Simulation summary

Formula, Space group, Method, Result
hexagonal TlGe3TaO9, P-6c2, r2SCAN+rVV10, unit cell volume 432.3 Å³; number of formula units Z 2
trigonal ordered MoS0.5Se1.5, P3m1, DFT-LDA, unit cell volume (6 atoms) 112.1 Å³
hexagonal BaHOI, P6_3mc, MACE-MPA-0 (machine-learned potential), unit cell volume 215.7 Å³; number of formula units Z 2
hexagonal Cd3BiPAs2, P-6m2, r²SCAN, unit cell volume 213.0 Å³; number of formula units Z 1; volume per atom 30.42 Å³
Ag2HgSiTe2Se2, C2, HSE, unit cell volume 458.6 Å³; number of formula units Z 2
tetragonal TiRh, -, DFT-LDA, unit cell volume 28.16 Å³; number of atoms in the cell 2; volume per atom 14.08 Å³
triclinic MoGe3P5, P-1, r2SCAN+rVV10, unit cell volume 331.0 Å³; number of atoms in the cell 18
RhLi7, Fm-3m, optB88-vdW, unit cell volume (32 atoms) 492.8 Å³
monoclinic TaTi3Si4, Pm, vdW-DF-cx, unit cell volume (8 atoms) 118.7 Å³
Hf4Cu3, I4/mmm, PET-OMAD-S (machine-learned potential), unit cell volume 240.1 Å³; number of atoms in the cell 14
CaIrB, P-6m2, r²SCAN, unit cell volume (Z = 1) 50.26 Å³
SrAuMnAs2, I-4m2, MACE-MPA-0 (machine-learned potential), unit cell volume (Z = 2) 223.6 Å³; volume per atom 22.36 Å³
tetragonal RaPbF4, P4/nmm, r2SCAN+rVV10, unit cell volume (Z = 2) 212.4 Å³; volume per atom 17.70 Å³
orthorhombic ZnBi, Pbca, PET-OMAD-S (machine-learned potential), unit cell volume 419.6 Å³; number of atoms in the cell 16
orthorhombic CaAuZn2Al, Imm2, r²SCAN, unit cell volume (10 atoms) 194.0 Å³; volume per atom 19.40 Å³
monoclinic Cs2GeBr3Cl2I, Cm, PET-OMat-S (machine-learned potential), unit cell volume 690.6 Å³; number of atoms in the cell 18
trigonal Hf3Zr7TlC9Sb, P3m1, r²SCAN, unit cell volume 616.1 Å³; number of formula units Z 2
cubic ScHfAu2, Fm-3m, vdW-DF3-opt2, unit cell volume (Z = 4) 306.1 Å³
hexagonal Ca3NiGa3Si2, P-62m, r²SCAN, unit cell volume 173.0 Å³; number of atoms in the cell 9
tetragonal Ba3SrAg8As8, I4/mmm, PET-OMAD-S (machine-learned potential), unit cell volume 896.4 Å³; number of formula units Z 2
rhombohedral MgHgZn2Te4, R3m, DFT-LDA, unit cell volume (hexagonal axes) 727.6 Å³; number of formula units Z 3; volume per atom 30.31 Å³
Ti4IrCu, P4/mmm, r²SCAN, unit cell volume 92.03 Å³; number of formula units Z 1
orthorhombic RbK2NpO5, Immm, r²SCAN, unit cell volume 335.0 Å³; number of atoms in the cell 18
ScSnS3, P3112, r²SCAN, unit cell volume (Z = 6) 727.8 Å³; volume per atom 24.26 Å³
tetragonal Ag8Zr, I4/mmm, GGA-PBEsol, unit cell volume 310.4 Å³; number of atoms in the cell 18; volume per atom 17.24 Å³
Mn10AlSi9N20, P1, r²SCAN, unit cell volume (40 atoms) 422.8 Å³; volume per atom 10.57 Å³
KLiBe2Sb2, P-3m1, r²SCAN, unit cell volume 132.7 Å³; number of atoms in the cell 6
monoclinic yttrium orthoaluminate (YAlO3), P2_1/m, r²SCAN, unit cell volume (Z = 2) 133.8 Å³
orthorhombic GeAsSe, Pnna, r2SCAN+rVV10, unit cell volume (24 atoms) 617.1 Å³
orthorhombic RhAuAg4, Pmmm, r²SCAN, unit cell volume (Z = 1) 100.4 Å³; volume per atom 16.74 Å³
orthorhombic ordered Hf0.5Ti0.5NiW, Imm2, PET-OMat-S (machine-learned potential), unit cell volume 187.3 Å³; number of atoms in the cell 12
CeGdSb2, R-3m, r²SCAN, "unit cell volume (hexagonal axes, Z = 3) 388.6 Å³"